Computed values

Calculations on wurtzite ZnTe (#186) with PET-MAD-S 1.6 (machine-learned potential) yield a unit cell volume of 114.1 Å³ and a number of formula units Z of 2. Calculations on NdTi5Sb (#107) with r2SCAN yield a unit cell volume (14 atoms) of 289.1 Å³ and a volume per atom of 20.65 Å³. With PBEsol, we obtain for CuPt-ordered In2AsSb (#160) a unit cell volume (hexagonal axes) of 380.7 Å³ and a number of atoms in the cell of 12. Calculations on TlGaSeTe (#160) with PBE+D3(BJ) yield a unit cell volume (hexagonal axes, 12 atoms) of 360.5 Å³.